First-principles data

r²SCAN gives NiRh4Ga3 [R-3m] a convex hull distance ΔE$_{hull}$ of 0.0 meV atom⁻¹, a cohesive energy (E$_{coh}$) of 4.96 eV/atom, a total density of states (TDOS) at E$_F$ of 0.50 per eV per atom, a bare linear specific-heat coefficient γ$_b$ of 9.44 mJ/(mol K²) and a crystallographic density D$_x$ of 10.65 g/cm³.
r²SCAN predicts that URhSn [P-62m, hexagonal] has a convex hull distance ΔE$_{hull}$ of 0.0 meV atom⁻¹, a cohesive energy (E$_{coh}$) of 5.37 eV/atom, a total density of states (TDOS) at E$_F$ of 0.83 per eV per atom, a bare linear specific-heat coefficient γ$_b$ of 5.85 mJ/(mol K²), a crystallographic density D$_x$ of 11.89 g/cm³ and an E$_{form}$ (SOC) of -0.658 eV/atom.